| crystal | symmetry | theory | remark | magnetic moment [μB per formula unit] |
|---|---|---|---|---|
| orthorhombic Fe5Pt4Pd | Pmmm, orthorhombic | GGA-PBEsol | another spin order may be lower | 16.04 |